First-principles data

PBEsol predicts that trigonal GaAl<sub>2</sub>Sb<sub>3</sub> (P3m1, no. 156) has a lowest zone-center optical phonon frequency (negative if imaginary) of 42.68 cm-1, a mean coefficient of linear thermal expansion at T = 300 K of 4.504 ppm/K, an in-plane (⊥ c) coefficient of linear thermal expansion at 300 K of 4.347 ppm/K, a CTE ∥ c at 300 K of 4.817 ppm/K, a thermodynamic Grüneisen parameter γ<sub>th</sub> at 300 K of 0.543 and a C<sub>p</sub> at 300 K of 138.96 J/(mol K).